Computed values

## cesium rubidium potassium chloride (Cs3RbK2Cl6) (C2/m)
r2SCAN+rVV10 results
mean Bader charge on cesium atoms: 0.85 e
mean Bader charge on rubidium atoms: 0.85 e
mean Bader charge on potassium atoms: 0.86 e
mean Bader charge on chlorine atoms: -0.85 e

## Zn-In compound Zn3In (I4/mmm), lattice fixed to that of Pd3In
MACE-MPA-0 (machine-learned potential) results
lowest optical phonon frequency at Γ (imaginary shown as negative): 40.87 1/cm

## Ca2Ru2Si2C (C2/m)
DFT-r2SCAN results
mean imaginary dielectric constant ε₂ due to interband transitions at wavelengths of 800 to 2500 nm: 19

## Ta-V-Mo compound TaVMo2 (Pmma)
DFT-r2SCAN results
Ta 5d partial density of states at the Fermi level per eV per Ta atom: 0.37
V 3d partial density of states at the Fermi level per eV per V atom: 0.67
Mo 4d partial density of states at the Fermi level per eV per Mo atom: 0.57